According to r²SCAN, Rb3K3Hg3Te2Se [Imm2, #44] (2 GPa) (remark: without LO-TO splitting) has a highest Γ-point phonon frequency of 131 cm^-1. According to PBE0, Ga4BAs5 [R3m, #160] (-0.5% [11-20] uniaxial strain) has a calculated Eg of 1.29 eV. According to PET-MAD-S 1.6 (machine-learned potential), RbBaRhF6 [F-43m, #216] has an arithmetic mean of the Voigt and Reuss shear moduli of 22.12 GPa, an E_Hill of 56.89 GPa, a C11 of 78.25 GPa, a C12 of 27.30 GPa, a C44 of 20.13 GPa and a νH of 0.286. At the HSE level, a defect pair of a Ta dopant on a Hf site and a Sc dopant on a Hf site in polar orthorhombic HfO2 [Pca21, #29] (remark: some electrons of Sc_Hf–Ta_Hf(-5) may be the host's own; Sc_Hf–Ta_Hf(-5) may not be converged; some electrons of Ta_Hf(-4) may be the host's own) shows an E_bind (Sc_Hf[1−] + Ta_Hf[4−] → (Sc_Hf–Ta_Hf)[5−], isolated defects minus complex) of -0.50 eV. At the r2SCAN+rVV10 level, Hf3Se2 [I4/mmm] shows a real dielectric function ε1(633 nm) of 5.3 and an ε″(633 nm) of 11. At the r2SCAN+rVV10 with HSE06 band edges level, a Si dopant on a P site in AgP15 [P-1, #2] (2i site at (0.37, 0.55, 0.63)) shows an acceptor level (0/1−) above Ev of 0.74 eV and an acceptor level (0/1−) below Ec of 0.91 eV. At the r2SCAN+D3(BJ)-ATM level, a (010)-oriented Sb3Te2Se2 surface [C2/m, #12] (10.7 Å thick film) shows a mean density of states in a window of roughly ±0.2 eV centred on EF of 0.267 states/eV per atom. According to r2SCAN+rVV10, Rb4HoTm3Se8 [R-3m, #166] has an energy separation ΔE to the next valence band of 0.00 eV. At the r²SCAN level, Y2RhPt3Ga4 [P-4m2, #115] shows a density of states at the Fermi level with spin-orbit coupling of 0.57 per eV per atom. According to r2SCAN with HSE06 band edges, substitutional Y in c-Si has an acceptor level (0/1−) above Ev of 0.75 eV and an acceptor level (0/1−) below Ec of 0.39 eV. At the GGA-PBEsol level, K2Mg2Si2O7 [P-31m, #162] (1.5 GPa) shows a lowest Γ-point phonon frequency excluding acoustic modes (imaginary reported as negative) of 131.8 cm^-1. At the r²SCAN level, ZrPdIn [P-62m, #189] shows an imaginary part of the interband dielectric function at 0.5 eV of 18, an imaginary part of the interband dielectric function at 0.75 eV of 34, an imaginary part of the interband dielectric function at 1 eV of 28, an imaginary part of the interband dielectric function at 1.25 eV of 26, an imaginary part of the interband dielectric function at 1.5 eV of 28 and an imaginary part of the interband dielectric function at 2 eV of 30. At the r2SCAN+rVV10 level, ScTe5 [Cm, #8] shows a partial DOS of Sc 3d states at EF per eV and Sc atom of 0.12, a partial DOS of Te 5s states at EF per eV and Te atom of 0.008 and a partial DOS of Te 5p states at EF per eV and Te atom of 0.24. According to r²SCAN, BaAg7Zn5 [Imm2, #44] has an imaginary part of the interband dielectric function at 3 eV of 5.0 and an imaginary part of the interband dielectric function at 5 eV of 4.7. According to r²SCAN, Ca2PdCu3Sn4 [P-4m2, #115] has a formation energy from the elements of -0.40 eV/atom. According to DFT-LDA, RhCu7 [Fm-3m, #225] has a formation energy from the elements of 0.02 eV/atom. According to r2SCAN+rVV10, amorphous Si92Ti8 oxide (remark: a learned potential made the glass; this method failed its lab check; its conductivities tend to be low) has a kAF (T = 600 K) of 1.10 W/(m K). At the r²SCAN level, Cs3Sr2PuO6 [C2/m] shows a net magnetization of 0.00 μB per atom. According to PET-OMat-S (machine-learned potential), Ti2GaAl3 [Cmmm] has a bulk modulus B0 of 103 GPa. According to r²SCAN, D019 WCo3 has a dNN(Co–Co) of 2.48 Å and a nearest-neighbour W–Co distance of 2.54 Å. According to r²SCAN, Zr2ZnGa2 [C2/m, #12] has a density of states at the Fermi energy of 0.65 per eV per atom. At the r²SCAN level, KNaNbF6 [C2/c] shows a hull distance of 42 meV/atom, an E_coh per atom of 4.72 eV/atom and a density of 2.88 g/cm3. According to r²SCAN, Pd8InP2 [C2/m] has a L* value of 79, an a* value of 0.00, a CIE b* of 4 and a CIELAB chroma C* of 4. At the r2SCAN+U level, Co2Ta2O7 [C2/m, #12] shows a Ta quadrupolar coupling constant CQ (absolute value) of 338 MHz and a Ta NQR frequency ν_NQR (highest line) of 71.6 MHz. According to r²SCAN, Y2MnNi4P3 [P-4m2, #115] (remark: metallic, and in good metals electrons carry most of the heat) has a B/G of 2.15, a speed of longitudinal sound waves of 6.07 km s⁻¹, a shear sound velocity of 3.25 km s⁻¹, an average elastic wave velocity vm of 3.63 km s⁻¹, a Debye temperature (ΘD) of 445 K and a minimum lattice thermal conductivity of 1.2 W/(m K). At the r²SCAN level, RhPdPtCu [P4mm, #99] shows a L* value of 87, an a* value of 0.00, a CIE b* of 4 and a CIELAB chroma C* of 4. At the r²SCAN level, Sr2Cu2ZrS5 [C2/m, #12] shows a nearest-neighbour Cu–S distance of 2.30 Å, a nearest-neighbour Zr–S distance of 2.58 Å and a nearest-neighbour Sr–S distance of 2.93 Å. At the r2SCAN+rVV10 level, Tl2ZrI8 [C2/m, #12] shows a 6s orbital population per Tl atom (occupied states) of 1.8, a normalized first moment of the occupied Tl 6s projected density of states about the VBM of -4.50 eV, a 6p orbital population per Tl atom (occupied states) of 1.2, a 4d orbital population per Zr atom (occupied states) of 2.6, a 5p orbital population per I atom (occupied states) of 5.2 and a normalized first moment of the occupied I 5p projected density of states about the VBM of -1.80 eV. According to r²SCAN, Ca8PdAg2 [C2/m] has an imaginary part of the interband dielectric function at 0.5 eV of 68, an imaginary part of the interband dielectric function at 0.75 eV of 39, an imaginary part of the interband dielectric function at 1 eV of 21, an imaginary part of the interband dielectric function at 1.25 eV of 15, an imaginary part of the interband dielectric function at 1.5 eV of 12 and an imaginary part of the interband dielectric function at 2 eV of 6.4. According to HSE12s+SOC, Hf2TiTe6 [P-3m1, #164] (ε_biax = +1% in the (0001) plane) has a calculated Eg of 0.00 eV. According to r²SCAN, NbCoSi [Pnma] has a phonon energy ħω below which 50% of the resistivity ρ(77 K) arises of 22 meV. At the r²SCAN level, Y2ZnS4 [Pnma, #62] (remark: without LO-TO splitting) shows a highest Γ-point phonon frequency of 365 cm^-1.